Simulation summary

DFT (r2SCAN) gives Ba2ScIrO6 in Fm-3m (remark: may be too low, without LO-TO splitting) a frequency of the highest phonon mode of 762 cm⁻¹.

DFT (r2SCAN) gives Ti3N2 in P-3m1 a spontaneous magnetization of 0.12 T and a spin polarisation at the Fermi level of -2 %.

DFT (r2SCAN) predicts that Nb₂CaO₆ in C2/m has an avg. on-site spring constant k of Ca of 107 N/m, an avg. on-site spring constant k of Nb of 589 N/m and an avg. on-site spring constant k of O of 232 N/m.

DFT (PBEsol) gives AgCd₅ in P-6m2 a Hill shear modulus of 19.83 GPa, a Young's modulus (Voigt–Reuss–Hill average) of 54.45 GPa, a C11 of 87.25 GPa, a C12 of 57.42 GPa, a C13 of 64.50 GPa and a C33 of 99.74 GPa.